According to r²SCAN+U, BaV6O11 (Cmcm) has a field gradient Vzz (Ba) of -7.07 ×10²¹ V/m², a field gradient's asymmetry (Ba) of 0.28, a quadrupole coupling size (Ba) of 40.4 MHz and a highest NQR line (Ba) of 20.4 MHz.
At the r²SCAN+rVV10 level, Pnma CoB(210) on Cmcm La3TaO7(100) shows a shortest distance across of 1.95 Å and an interface dipole of 3.64 eV.
According to HISS, NbRu$_{4}$Al$_{3}$ (Cmmm) (-0.8% biaxial strain in the (100) plane) has a theoretical band gap of 0.00 eV.
At the DFT-PBEsol level, NaInSe$_{2}$ (I$\bar{4}$2d) shows a bulk modulus of 24 GPa.